At the r2SCAN level, HfFeSi2 (space group Pbam) shows an enthalpy of formation of -0.57 eV atom⁻¹.
According to r2SCAN+rVV10, Au4MoTe4 (space group P21/m) has an enthalpy of formation of -0.04 eV atom⁻¹.